## AgF12Sb2 (space group P-1, triclinic)
r2SCAN+rVV10 results
mean Bader charge on silver atoms: 1.38 e
mean Bader charge on antimony atoms: 3.39 e
mean Bader charge on fluorine atoms: -0.68 e